DFT results

1. Cd5SSeTe3 (space group Cm), +3% biaxial strain in the (001) plane: HSE06 hybrid DFT first-shell Cd bond distance (max.) 2.880 Å, strain perpendicular to the (001) plane -3.994 %